Computed values

Q: What does mBEEF give for MoSi2V5 (space group #115)?
A: The unit cell volume is 103.7 Å³, the number of atoms in the cell is 8 and the volume per atom is 12.96 Å³.

Task: estimate the HSE06 hybrid DFT result for Al3Bi4In (space group #8).
Answer: cell volume V (16 atoms) 536.6 Å³

Q: What does BEEF-vdW give for GeIn2S (space group #122)?
A: The unit cell volume (16 atoms) is 474.5 Å³.

Task: estimate the DFT (PBEsol) result for HfO5W (space group #6).
Answer: unit cell volume 179.6 Å³, number of atoms in the cell 14 and volume per atom 12.83 Å³

Task: estimate the DFT-LDA result for MgCuN (space group P42/mmc).
Answer: volume of the unit cell (Z = 2) 70.65 Å³

Task: estimate the r2SCAN meta-GGA result for TaNb2W3 (space group Pm).
Answer: cell volume V (Z = 1) 101.1 Å³

Q: What does HSE06 hybrid DFT give for CdPb2S6Sn3 (space group #12)?
A: The unit cell volume is 610.4 Å³ and the number of formula units Z is 2.

Task: estimate the r2SCAN meta-GGA result for PbSe2Sn (space group #123).
Answer: unit cell volume (Z = 1) 113.7 Å³

Task: estimate the PET-OMat-S (machine-learned potential) result for CdSb2 (space group #33).
Answer: unit cell volume (Z = 4) 449.8 Å³

Task: estimate the r2SCAN+D3(BJ) result for O2Se (space group #15) (remark: doubtful: it relaxed to a cell whose proportions differ from the given one's by over 8%).
Answer: unit cell volume (Z = 4) 176.7 Å³

Q: What does PBE+U give for F12K4MgMn3 (space group #229)?
A: The unit cell volume is 596.4 Å³ and the number of atoms in the cell is 40.

Task: estimate the DFT (PBE) result for SrTe3V (space group #194).
Answer: unit cell volume 303.5 Å³, number of atoms in the cell 10 and volume per atom 30.35 Å³

Task: estimate the SG4 result for Ru5PtAl6 (space group C2/m).
Answer: unit cell volume (24 atoms) 318.1 Å³ and volume per atom 13.25 Å³

Task: estimate the r2SCAN+rVV10 result for Ho2S2Te (space group #71).
Answer: cell volume (10 atoms) 292.3 Å³

Q: What does revTPSS give for wurtzite-derived N3PZn2?
A: The unit cell volume is 253.0 Å³ and the number of atoms in the cell is 24.

Q: What does DFT (PBEsol) give for CoLa2NNi (space group #123)?
A: The unit cell volume (5 atoms) is 91.85 Å³.

Q: What does Stillinger-Weber (force field) give for CdHg4Se3Te2 (space group Imm2)?
A: The unit-cell volume is 605.3 Å³, the number of formula units Z is 2 and the volume per atom is 30.27 Å³.

Q: What does DFT-LDA give for In3S2Se2 (space group #12)?
A: The unit cell volume (Z = 2) is 319.1 Å³.

Q: What does r2SCAN meta-GGA give for O7Sc2Ti2 (space group #227)?
A: The unit cell volume is 946.5 Å³ and the number of atoms in the cell is 88.

Task: estimate the DFT (PBEsol) result for HfPdZr2 (space group #123).
Answer: unit cell volume (Z = 1) 79.23 Å³

Q: What does r2SCAN meta-GGA give for CoRhY (space group #74)?
A: The volume of the unit cell is 201.6 Å³ and the number of formula units Z is 4.

Q: What does vdW-DF give for ScTa5 (space group #189)?
A: The unit cell volume is 117.7 Å³ and the number of atoms in the cell is 6.

Q: What does DFT-LDA give for m-Li2O3Zr?
A: The unit-cell volume (Z = 4) is 233.0 Å³.

Q: What does DFT (PBE) give for FePd3 (space group #47)?
A: The conventional cell volume is 58.76 Å³ and the number of formula units Z is 1.

Q: What does PET-OMAD-S (machine-learned potential) give for GeBiTe2 (space group R-3m)?
A: The unit cell volume (hexagonal axes) is 344.3 Å³, the number of formula units Z is 3 and the volume per atom is 28.69 Å³.

Task: estimate the r2SCAN meta-GGA result for cubic GeSe.
Answer: unit cell volume 176.3 Å³ and number of atoms in the cell 8

Task: estimate the SevenNet-l3i5 (machine-learned potential) result for bcc Ru.
Answer: cell volume V (2 atoms) 27.66 Å³

Task: estimate the r2SCAN+D3(BJ)-ATM result for AlInLi2S2Se2 (space group #5).
Answer: conventional cell volume 356.8 Å³ and number of atoms in the cell 16

Q: What does HSE06 hybrid DFT give for Nb2Zr (space group #63)?
A: The volume of the unit cell (Z = 4) is 234.6 Å³.

Task: estimate the SevenNet-l3i5 (machine-learned potential) result for B2 FeTi.
Answer: unit cell volume (Z = 1) 25.82 Å³

Task: estimate the r2SCAN meta-GGA result for Ba6CuSb2 (space group #189).
Answer: cell volume V (9 atoms) 377.5 Å³ and volume per atom 41.94 Å³

Task: estimate the r2SCAN meta-GGA result for IrOs3Ta2Zn2 (space group #123).
Answer: unit-cell volume (8 atoms) 119.0 Å³